Simulation summary

Within HSE06, CaZn$_3$Al$_4$ (P4/mmm) is found to have a volume of the conventional unit cell of 151.6 Å³, a number of formula units Z of 1 and a volume per atom of 18.96 Å³. Within r²SCAN, Li$_4$BaP$_2$ (R$\bar{3}$m) is found to have a unit-cell volume (hexagonal axes, 21 atoms) of 403.6 Å³ and a volume per atom of 19.22 Å³.